Calculated properties

Formula & Symmetry & Case & Theory & Remark & Result \\
\hline
V5MoMn4 & P4/mmm & - & r²SCAN & - & shortest V–Mn distance 2.57 Å; shortest V–Mo distance 2.61 Å \\
RuAsP & Pmn21 & conduction-band electrons & r2SCAN + SOC & The undoped crystal's own electrons and holes change the coefficient by 10 μV/K or more up to 10¹⁸ per cm³ at 600 K and up to 10¹⁹ at 900 K, and the second set's often at heavier doping and lower temperature too. Those values, of which some even have their sign reversed, hang on the gap, and on giving electrons and holes the same relaxation time. r2SCAN usually makes a gap too narrow. HSE06 gives these bands a gap of 0.98 eV & thermoelectric power (TEP) at 900 K with doping of 1e+18 per cubic centimetre 2 μV/K; thermoelectric power (TEP) at 900 K with doping of 1e+19 per cubic centimetre -247 μV/K; thermoelectric power (TEP) at 900 K with doping of 1e+20 per cubic centimetre -293 μV/K; thermoelectric power (TEP) at 900 K with doping of 1e+21 per cubic centimetre -137 μV/K \\
barium nickel phosphide BaNi2P4 & I4/mmm & P 2p3/2 level & HSE06 & - & binding energy relative to the Fermi level 129.09 eV \\
thulium pentaphosphide & P21/m & (10-2) facet, top layer a half-occupied layer of P, then TmP2, from the bulk band edges & HSE06 & 4f levels left out & surface ionization energy 5.52 eV \\